Calculated properties

SrHOBr (space group P3m1, trigonal) by PBEsol → volume of the unit cell 75.69 Å³, number of formula units Z 1, volume per atom 18.92 Å³
FeCl3 (space group P312, trigonal) by r2SCAN+U+rVV10 → volume of the unit cell 555.1 Å³, number of formula units Z 6
Nb3Be2B2 (space group Immm) by PBEsol → volume of the unit cell (Z = 2) 155.5 Å³
Ti2Mo2Ru (space group I4/mmm, tetragonal) by PET-OMat-S (machine-learned potential) → volume of the unit cell 153.4 Å³, number of formula units Z 2
PbMgI4 (space group P2/m, monoclinic) by r2SCAN+rVV10 → volume of the unit cell (Z = 1) 231.0 Å³
AlWCO (space group P3m1, trigonal) by PET-OMAD-S (machine-learned potential) → volume of the unit cell (4 atoms) 46.01 Å³
YZrN2 (space group R-3m, rhombohedral) by r2SCAN → volume of the unit cell (hexagonal axes) 157.7 Å³, number of atoms in the cell 12
HgScAu (space group P-62m, hexagonal) by SG4 → volume of the unit cell 176.1 Å³, number of atoms in the cell 9
HfMoN2 (space group C2/m, monoclinic) by PET-OMAD-S (machine-learned potential) → volume of the unit cell 259.0 Å³, number of formula units Z 6
WCo (space group P63/mmc, hexagonal) by r2SCAN → volume of the unit cell 155.2 Å³, number of atoms in the cell 12
Ba3InS4Cl (space group I4/mcm, tetragonal) by LDA → volume of the unit cell (Z = 4) 940.7 Å³, volume per atom 26.13 Å³
LuHf2Zr (space group Pmm2, orthorhombic) by LDA → volume of the unit cell 88.12 Å³, number of atoms in the cell 4
NbNiGe (space group P63mc, hexagonal) by HSE06 → volume of the unit cell 85.72 Å³, number of atoms in the cell 6
Ni(HSeO3)2·4H2O (space group C2/c, monoclinic) by r2SCAN+U+rVV10 → volume of the unit cell 929.2 Å³, number of atoms in the cell 92
ZrTaSi (space group I4/mmm, tetragonal) by r2SCAN+D3(BJ) → volume of the unit cell 214.4 Å³, number of atoms in the cell 12
rocksalt AlAs (space group Fm-3m, cubic) by PBEsol → volume of the unit cell (8 atoms) 145.0 Å³
Sn2PtS3Se3 (space group P3m1, trigonal) by rVV10 → volume of the unit cell 212.0 Å³, number of formula units Z 1, volume per atom 23.56 Å³
wurtzite MgSe (space group P63mc, hexagonal) by LAK → volume of the unit cell (4 atoms) 106.2 Å³
CsLiTa2O6 (space group R3m, rhombohedral) by MACE-MPA-0 (machine-learned potential) → volume of the unit cell (hexagonal axes, 30 atoms) 412.9 Å³
BeSiSb2 (space group Pmm2, orthorhombic) by SevenNet-l3i5 (machine-learned potential) → volume of the unit cell 98.50 Å³, number of formula units Z 1
Be3ZnO4 (space group I-42m, tetragonal) by r2SCAN → volume of the unit cell 127.5 Å³, number of atoms in the cell 16
Mn3O4 (space group I41/amd, tetragonal) by PBE0 → volume of the unit cell (28 atoms) 314.4 Å³
K3Ga3As4 (space group Pnna, orthorhombic) by r2SCAN+rVV10 → volume of the unit cell (40 atoms) 1044 Å³
CsTlF3 (space group Fm-3m, cubic) by PET-OMAD-S (machine-learned potential) → volume of the unit cell 865.5 Å³, number of atoms in the cell 40